* BaNb2WO6 [No. 189]: r2SCAN unit cell volume 147.4 Å³, number of formula units Z 1
* ZrTiSe4 [No. 10]: rVV10 volume of the conventional unit cell 145.3 Å³, number of formula units Z 1
* MgZrIrIn [No. 216]: r2SCAN unit-cell volume (16 atoms) 287.0 Å³
* SnGeSi6C8 [Cm]: GFN1-xTB (tight binding) cell volume V 371.4 Å³, number of formula units Z 2
* monoclinic WO2 [P21/c]: r2SCAN+U unit cell volume (Z = 4) 137.0 Å³
* NaCl-type HoBi: PBE+U cell volume (8 atoms) 261.8 Å³
* PdCu3As2 [No. 115]: MACE-MPA-0 (machine-learned potential) cell volume V (Z = 1) 89.96 Å³
* cubic perovskite SrFeO3 [Pm-3m]: LDA unit cell volume 52.43 Å³, number of formula units Z 1
* LuGaO3 [No. 74]: r2SCAN cell volume V 218.1 Å³, number of atoms in the cell 20
* BaGaGe [No. 156]: PBEsol volume of the conventional unit cell 80.73 Å³, number of formula units Z 1
* Ba3GeTeS4 [No. 62]: HSEsol volume of the unit cell 1072 Å³, number of formula units Z 4
* YPd5Al2 [No. 139]: BEEF-vdW unit cell volume (Z = 2) 261.6 Å³
* OsPt2Ni [No. 123]: PET-OMat-S (machine-learned potential) unit cell volume 56.69 Å³, number of formula units Z 1
* WPd3 [No. 69]: EAM (force field) cell volume 251.8 Å³, number of formula units Z 4, volume per atom 15.73 Å³
* CoCuO4 [No. 38]: rev-vdW-DF2 unit cell volume (Z = 2) 109.4 Å³
* KNaIn2Te4 [I-4]: r2SCAN+rVV10 unit cell volume 598.6 Å³, number of formula units Z 2
* RbAgTe [No. 194]: HSE06 cell volume (6 atoms) 211.0 Å³
* InAlTeS2 [No. 8]: rVV10 cell volume (20 atoms) 532.1 Å³
* Cs3RbH4Se4 [No. 1]: AM05 unit cell volume 404.1 Å³, number of atoms in the cell 12, volume per atom 33.68 Å³
* antifluorite Na2O: PBEsol unit cell volume 169.0 Å³, number of formula units Z 4, volume per atom 14.09 Å³
* Ti3C2O [No. 12]: HSE06 unit cell volume 236.6 Å³, number of formula units Z 4
* YInV2O8 [I-4]: MACE-MPA-0 (machine-learned potential) conventional cell volume 286.2 Å³, number of formula units Z 2, volume per atom 11.93 Å³
* CaPb2Bi2 [No. 164]: LDA cell volume (Z = 1) 169.5 Å³
* RhCu3Al3 [No. 160]: vdW-DF2 volume of the conventional unit cell (hexagonal axes, Z = 3) 313.7 Å³, volume per atom 14.94 Å³